We ran AM05 on body-centered cubic Au and found that its volume of the conventional unit cell (2 atoms) is 34.02 Å³.
We ran PBE+D3 on Sb2Se3 (space group Pnnm) and found that its cell volume is 549.5 Å³ and its number of atoms in the cell is 20.
When NbBO4 (space group I41/a) is calculated with r2SCAN+rVV10, the cell volume V is 194.9 Å³ and the number of formula units Z is 4.
When orthorhombic Ag2 Cd1 Ge1 Se4 (space group Fmm2, no. 42) is calculated with DFT-PBEsol, the volume of the conventional unit cell is 822.8 Å³ and the number of formula units Z is 4.
We ran r2SCAN+rVV10 on Bi5O5ICl4 (space group P4/ncc) and found that its conventional cell volume is 1294 Å³ and its number of formula units Z is 4.
We ran r2SCAN+rVV10 on triclinic Se7 Sn3 (space group P1, no. 1) and found that its volume of the conventional unit cell (80 atoms) is 2162 Å³.
We ran DFT-r2SCAN on monoclinic Hf1 Nb2 O8 W1 (space group C2/m, no. 12) and found that its cell volume V is 284.2 Å³, its number of atoms in the cell is 24 and its volume per atom is 11.84 Å³.
When monoclinic Eu1 Ge1 Ni1 (space group P2_1/c, no. 14) is calculated with DFT-r2SCAN, the unit cell volume is 243.1 Å³ and the number of formula units Z is 4.
We ran HISS on orthorhombic As3 Ga1 Sn1 Zn1 (space group Imm2, no. 44) and found that its volume of the conventional unit cell is 290.5 Å³ and its number of formula units Z is 2.
When orthorhombic ordered Mn2Co3Si0.5Ge0.5 (space group Amm2, no. 38) is calculated with DFT-PBEsol, the unit cell volume (24 atoms) is 266.4 Å³ and the volume per atom is 11.10 Å³.
We ran DFT-r2SCAN on Nb6VPt (space group Pm-3) and found that its unit cell volume is 138.5 Å³ and its number of atoms in the cell is 8.
We ran BEEF-vdW on monoclinic Se6 Ta1 Ti2 (space group C2/m, no. 12) and found that its cell volume V is 441.2 Å³ and its number of atoms in the cell is 18.
When orthorhombic Ge2 Ni1 Sr1 (space group Cmcm, no. 63) is calculated with DFT-r2SCAN, the volume of the unit cell (Z = 4) is 315.8 Å³.
When Mo2Ru3RhSi2 (space group I4mm) is calculated with DFT-PBEsol, the cell volume is 212.6 Å³, the number of atoms in the cell is 16 and the volume per atom is 13.29 Å³.
When tetragonal Ru4 Ti1 W3 (space group I4/mmm, no. 139) is calculated with DFT-PBEsol, the volume of the conventional unit cell is 232.6 Å³ and the number of atoms in the cell is 16.
We ran DFT-r2SCAN on monoclinic Cu1 Li2 O4 Ta1 (space group P2_1/c, no. 14) and found that its volume of the conventional unit cell is 335.7 Å³ and its number of formula units Z is 4.
When Sr2MgH6 (space group P-3m1) is calculated with DFT-r2SCAN, the volume of the unit cell is 108.5 Å³, the number of atoms in the cell is 9 and the volume per atom is 12.06 Å³.
When rhombohedral Al1 B2 Bi1 O6 (space group R-3, no. 148) is calculated with HSEsol, the conventional cell volume (hexagonal axes, 30 atoms) is 298.8 Å³ and the volume per atom is 9.960 Å³.
We ran SevenNet-0 (machine-learned potential) on Si2CGe (space group I-42d) and found that its unit-cell volume is 239.2 Å³ and its number of atoms in the cell is 16.
We ran DFT-r2SCAN on tetragonal Cs2 F4 Mg1 (space group I4/mmm, no. 139) and found that its volume of the conventional unit cell (Z = 2) is 257.6 Å³.
When BaCd2V2O8 (space group P-3) is calculated with DFT-r2SCAN, the volume of the unit cell is 241.9 Å³, the number of atoms in the cell is 13 and the volume per atom is 18.61 Å³.
When rhombohedral As1 Sc1 Se1 Te2 (space group R3m, no. 160) is calculated with PET-OMAD-S+D3(BJ) (machine-learned potential), the unit cell volume (hexagonal axes) is 363.0 Å³ and the number of formula units Z is 3.
When rhombohedral Ag3 Nb1 Se1 Te3 (space group R3m, no. 160) is calculated with AM05, the unit cell volume (hexagonal axes) is 628.2 Å³ and the number of atoms in the cell is 24.
When monoclinic Ga3 Ge1 Y5 (space group Cm, no. 8) is calculated with DFT-r2SCAN, the unit-cell volume (18 atoms) is 441.7 Å³.
When monoclinic Pt2 Sb2 Sr1 (space group P2_1/m, no. 11) is calculated with DFT-r2SCAN, the volume of the unit cell is 234.0 Å³ and the number of formula units Z is 2.
When L10-ordered MnGa is calculated with DFT-r2SCAN, the volume of the conventional unit cell is 28.24 Å³ and the number of formula units Z is 1.
When PbWO4 (space group I41/amd) is calculated with DFT-r2SCAN, the volume of the conventional unit cell (24 atoms) is 417.9 Å³ and the volume per atom is 17.41 Å³.
We ran DFT-r2SCAN on Rb2BaF4 (space group I-42d) and found that its unit cell volume is 539.3 Å³ and its number of formula units Z is 4.
When trigonal ordered Ga0.875Al0.125S (space group P3m1, no. 156) is calculated with rVV10, the conventional cell volume is 357.8 Å³ and the number of atoms in the cell is 16.
We ran PET-OMAD-S (machine-learned potential) on orthorhombic ordered Ta0.5Nb0.5P (space group Pmm2, no. 25) and found that its unit cell volume is 124.1 Å³ and its number of atoms in the cell is 8.
When cubic AlSb is calculated with PBE+D3, the conventional cell volume is 232.6 Å³ and the number of formula units Z is 4.
When rhombohedral ordered CdSe0.25Te0.75 (space group R3m, no. 160) is calculated with DFT-PBE, the cell volume (hexagonal axes) is 833.2 Å³ and the number of atoms in the cell is 24.